r2SCAN+U+rVV10 shifted to the HSE06 gap predicts that Fe2InBr8 [Cm] has a calculated offset of the absorption onset above the band gap of 0.23 eV, an absorption coefficient at 589 nm from direct transitions of 5.5 per μm and a theoretical maximum power conversion efficiency of a 0.5 μm thick solar cell from direct absorption of 24.0 %.
r2SCAN+rVV10 shifted to the HSE06 gap predicts that monoclinic Tl2Cr2GeSe6 [#12] has a calculated offset of the absorption onset above the band gap of 0.43 eV, a threshold energy for direct absorption of 10 per micrometer of 1.59 eV, an absorption coefficient at 589 nm from direct transitions of 19 per μm and a theoretical maximum power conversion efficiency of a 0.5 μm thick solar cell from direct absorption of 11.1 %.
r2SCAN+U shifted to the HSE06 gap gives monoclinic BaCr2Nb2O11 [#5] a calculated offset of the absorption onset above the band gap of 0.04 eV, a threshold energy for direct absorption of 10 per micrometer of 2.31 eV, an absorption coefficient at 589 nm from direct transitions of 0.00 per μm and a theoretical maximum power conversion efficiency of a 0.5 μm thick solar cell from direct absorption of 12.6 %.
r2SCAN+rVV10 shifted to the HSE06 gap gives monoclinic SrZnSb [#12] a calculated offset of the absorption onset above the band gap of 0.29 eV, a threshold energy for direct absorption of 10 per micrometer of 1.71 eV, an absorption coefficient at 589 nm from direct transitions of 27 per μm and a theoretical maximum power conversion efficiency of a 0.5 μm thick solar cell from direct absorption of 19.1 %.
r2SCAN+rVV10 shifted to the HSE06 gap gives monoclinic Bi3S4Cl [#12] a calculated offset of the absorption onset above the band gap of 0.55 eV, a threshold energy for direct absorption of 10 per micrometer of 2.09 eV, an absorption coefficient at 589 nm from direct transitions of 11 per μm and a theoretical maximum power conversion efficiency of a 0.5 μm thick solar cell from direct absorption of 19.8 %.
r2SCAN+U shifted to the HSE06 gap gives monoclinic CrSbO5 [#15] a calculated offset of the absorption onset above the band gap of 0.18 eV, a threshold energy for direct absorption of 10 per micrometer of 3.52 eV, an absorption coefficient at 589 nm from direct transitions of 0.00 per μm and a theoretical maximum power conversion efficiency of a 0.5 μm thick solar cell from direct absorption of 9.0 %.
r2SCAN+rVV10 shifted to the HSE06 gap gives monoclinic Sb2Se3 [#12] a calculated offset of the absorption onset above the band gap of 0.20 eV, a threshold energy for direct absorption of 10 per micrometer of 1.46 eV, an absorption coefficient at 589 nm from direct transitions of 39 per μm and a theoretical maximum power conversion efficiency of a 0.5 μm thick solar cell from direct absorption of 23.7 %.
r2SCAN+rVV10 shifted to the HSE06 gap gives orthorhombic Pd2S3 [#59] a calculated offset of the absorption onset above the band gap of 0.83 eV, a threshold energy for direct absorption of 10 per micrometer of 2.16 eV, an absorption coefficient at 589 nm from direct transitions of 5.8 per μm and a theoretical maximum power conversion efficiency of a 0.5 μm thick solar cell from direct absorption of 15.1 %.
r2SCAN+rVV10 shifted to the HSE06 gap predicts that trigonal Cs3PbGe2Br9 [#164] has a calculated offset of the absorption onset above the band gap of 0.04 eV, a threshold energy for direct absorption of 10 per micrometer of 2.23 eV, an absorption coefficient at 589 nm from direct transitions of 8.2 per μm and a theoretical maximum power conversion efficiency of a 0.5 μm thick solar cell from direct absorption of 31.4 %.
r2SCAN+rVV10 shifted to the HSE06 gap gives monoclinic RbKAgAs [#11] a calculated offset of the absorption onset above the band gap of 0.33 eV, a threshold energy for direct absorption of 10 per micrometer of 2.34 eV, an absorption coefficient at 589 nm from direct transitions of 0.45 per μm and a theoretical maximum power conversion efficiency of a 0.5 μm thick solar cell from direct absorption of 18.3 %.
r2SCAN+rVV10 shifted to the HSE06 gap gives monoclinic Sr3CeTh2P6 [#12] a calculated offset of the absorption onset above the band gap of 0.41 eV, a threshold energy for direct absorption of 10 per micrometer of 1.51 eV, an absorption coefficient at 589 nm from direct transitions of 32 per μm and a theoretical maximum power conversion efficiency of a 0.5 μm thick solar cell from direct absorption of 21.1 %.
r2SCAN+rVV10 shifted to the HSE06 gap gives monoclinic RbK3Au2As2 [#6] a calculated offset of the absorption onset above the band gap of 0.52 eV, a threshold energy for direct absorption of 10 per micrometer of 2.35 eV, an absorption coefficient at 589 nm from direct transitions of 1.7 per μm and a theoretical maximum power conversion efficiency of a 0.5 μm thick solar cell from direct absorption of 20.1 %.